Computed values

According to GGA-PBE, CCoNi2Ta3 (Fd-3m, cubic) has a net moment of 0.00 μB/formula unit.

According to r²SCAN, Bi3Mn6S2Se (C2/m, monoclinic) (remark: another spin order may be lower) has a net moment of 26.82 μB/formula unit.

According to PBE0, CuTa2O6 (P42/mnm) (remark: other calculations of this phase find no net moment) has a net moment of 1.00 μB/formula unit.

According to r2SCAN+rVV10, BaCoGe (Cmme) has a net moment of 0.00 μB/formula unit.

At the r²SCAN level, Cr2VW (F-43m, cubic) shows a net moment of 0.00 μB/formula unit.

According to GGA-PBEsol, BaIn6Ni2Zn3 (P6/mmm, hexagonal) has a net moment of 0.00 μB/formula unit.

According to HSE, Cs2Hg2Sb4SnZn (P42/mcm, tetragonal) has a net moment of 0.00 μB/formula unit.

At the r2SCAN+rVV10 level, AsNb4PTe4 (P-3m1, trigonal) shows a net moment of 0.00 μB/formula unit.

At the r²SCAN level, Ca3P2 (P-3m1) shows a net moment of 0.00 μB/formula unit.

At the GGA-PBEsol level, Ni4Pd4Rh (I4/mmm, tetragonal) shows a net moment of 5.38 μB/formula unit.

According to optB86b-vdW, FeNi2Pt (Pmm2, orthorhombic) (remark: another spin order may be lower) has a net moment of 4.72 μB/formula unit.

According to r²SCAN, HoPt (Pnma, orthorhombic) (remark: 4f moments left out) has a net moment of 0.00 μB/formula unit.

According to HISS, CrF8Sc2 (C2/m, monoclinic) has a net moment of 4.00 μB/formula unit.

According to r²SCAN, Zr2FeNi3 (R-3m) has a net moment of 2.5 μB/formula unit.

According to r²SCAN, K2VMnF6 (Fm-3m) has a net moment of 2.0 μB/formula unit.

According to r²SCAN, EuAt2·2H2O (C2/c, monoclinic) has a net moment of 7.00 μB/formula unit.

At the LDA level, CoMoTi (P3m1, trigonal) shows a net moment of 0.39 μB/formula unit.

According to r2SCAN+rVV10, AlNaTe2 (I-42d, tetragonal) has a net moment of 0.00 μB/formula unit.

At the r2SCAN+D3(BJ) level, AuCoCl3 (Cmc21) (remark: another spin order may be lower) shows a net moment of 3.00 μB/formula unit.

According to r²SCAN, Al4MnRe (P4/mmm, tetragonal) has a net moment of 3.13 μB/formula unit.

According to HSE, CuIn3Se5 (C2221, orthorhombic) has a net moment of 0.00 μB/formula unit.

At the r2SCAN+rVV10 level, Mn5S3Se2 (R-3m, rhombohedral) shows a net moment of 0.00 μB/formula unit.

At the HSE level, Hg2MnS2Se2Zn (P1, triclinic) shows a net moment of 0.00 μB/formula unit.

At the GGA-PBE level, antimony(III) oxyfluoride (SbOF) (Aem2, orthorhombic) shows a net moment of 0.00 μB/formula unit.

At the vdW-DF-cx level, Mn8N (Fm-3m, cubic) (remark: doubtful) shows a net moment of 0.22 μB/formula unit.

At the HSE level, potassium tetracyanopalladate(II) (K2Pd(CN)4) (P21/c, monoclinic) shows a net moment of 0.00 μB/formula unit.

According to r2SCAN+D4, O6SSb2 (P21212, orthorhombic) has a net moment of 0.00 μB/formula unit.

At the r2SCAN+rVV10 level, As5S3Th4 (P4mm, tetragonal) shows a net moment of 0.00 μB/formula unit.

According to MS2, Ti2FeCoSb2 (R3m) has a net moment of 1.01 μB/formula unit.

According to GGA-PBEsol, corundum V2O3 (R-3c) (remark: other calculations of this phase find no net moment) has a net moment of 2.17 μB/formula unit.

At the r²SCAN level, Th3PaC4 (Cm) shows a net moment of 0.00 μB/formula unit.

At the r2SCAN+rVV10 level, AgNa2Se4U (P2/m, monoclinic) shows a net moment of 0.00 μB/formula unit.